DFT-HSE06 predicts that monoclinic ordered Cs0.5Rb0.5BiS2 [#5] (+3.6% shear strain between [100] and [010]) has a mean nearest-neighbour distance of 2.751 Å, a d_min(Cs–first shell) of 3.445 Å and a maximum first-shell bond length around cesium of 3.555 Å. r²SCAN+D3(BJ) predicts that 1T-TiS2 [P-3m1] (+3% shear strain between [1-100] and [11-20]) has a mean nearest-neighbour distance of 2.402 Å, a d_min(S–first shell) of 2.402 Å and a maximum first-shell bond length around sulfur of 2.430 Å. DFT-PBEsol predicts that tetragonal Co3Ni2 [#123] (+2.25% biaxial strain in the (110) plane, other dimensions held) has a mean nearest-neighbour distance of 2.461 Å, a d_min(Co–first shell) of 2.461 Å and a maximum first-shell bond length around cobalt of 2.527 Å. DFT-HSE06 gives rhombohedral ScGa2BN4 [#160] (on the lattice of ScAl2BN4) a mean nearest-neighbour distance of 1.793 Å and an avg. NN distance at the Ga site (4 neighbors) of 1.893 Å. DFT-r2SCAN predicts that orthorhombic TaZrMo2P4 [#25] (on the lattice of TaNbMo2P4) has a mean nearest-neighbour distance of 2.465 Å and an avg. NN distance at the Zr site (6 neighbors) of 2.541 Å. DFT-PBEsol predicts that orthorhombic LiLu2O3H [#71] (on the lattice of LiLa2O3H) has a mean nearest-neighbour distance of 2.071 Å and an avg. NN distance at the Lu site (9 neighbors) of 2.552 Å. DFT-r2SCAN gives IrNi [Pm-3m] (on the lattice of IrAl) a mean nearest-neighbour distance of 2.592 Å and an avg. NN distance at the Ni site (8 neighbors) of 2.592 Å. DFT-HSE06 gives orthorhombic La3NbO7 [#63] (+1.2% shear strain between [001] and [100]) a mean nearest-neighbour distance of 2.149 Å, a d_min(O–first shell) of 1.980 Å and a maximum first-shell bond length around oxygen of 2.438 Å. DFT-PBEsol predicts that orthorhombic Mn2Fe2Pd3 [#44] (+4.5% shear strain between [100] and [010]) (remark: doubtful) has a mean nearest-neighbour distance of 2.482 Å, a d_min(Mn–first shell) of 2.372 Å and a maximum first-shell bond length around manganese of 2.978 Å. DFT-PBEsol gives a (10-10)-oriented hexagonal Mg3RhPt2In3 surface [#189] (20.0 Å film) a mean nearest-neighbour distance of 2.729 Å, a film thickness measured between the outermost atomic centers of 18.21 Å and a minimum interatomic distance of 2.669 Å. DFT-r2SCAN predicts that the (110) surface of MoRu2Ni2 [I4mm] (7.4 Å film) has a mean nearest-neighbour distance of 2.475 Å, a film thickness measured between the outermost atomic centers of 5.707 Å and a minimum interatomic distance of 2.420 Å. HSE06+D3 predicts that monoclinic InCl2Br [#12] (+1.5% shear strain between [010] and [001]) has a mean nearest-neighbour distance of 2.569 Å, a d_min(Cl–first shell) of 2.536 Å and a maximum first-shell bond length around chlorine of 2.541 Å. DFT-r2SCAN gives rhombohedral In3Bi3Se7S [#160] (+2.25% biaxial strain in the (11-20) plane, other dimensions held) a mean nearest-neighbour distance of 2.777 Å, a d_min(Se–first shell) of 2.721 Å and a maximum first-shell bond length around selenium of 3.054 Å. DFT-HSE06 predicts that tetragonal ordered Cd0.5Zn0.5GeAs2 [#82] (+1.6% uniaxial strain along [001], other dimensions held) has a mean nearest-neighbour distance of 2.483 Å, a d_min(Cd–first shell) of 2.634 Å and a maximum first-shell bond length around cadmium of 2.634 Å.